Simulation summary

With HSE06, we obtain for Ir2RhZn (Pmm2) a calculated band gap of 0.0 eV.